tetragonal AgSiBO4 (I-4, No. 82) | r2SCAN | Cv(50 K): 20.3 J/(mol K) | Cv(100 K): 44.1 J/(mol K) | Cv(200 K): 80.5 J/(mol K) | Cv(298 K): 107.1 J/(mol K) | Cv(600 K): 148.4 J/(mol K) | Cv(1000 K): 163.8 J/(mol K)
tetragonal Sc2RuAg3 (P4/mmm, No. 123) | r2SCAN | energy above the ground-state hull: 12 meV per atom | cohesive energy: 4.19 eV per atom | DOS at the Fermi level: 0.34 per eV per atom | Sommerfeld parameter γ from the bare DOS at EF: 4.86 mJ/(mol K²) | D_calc: 8.00 g/cm³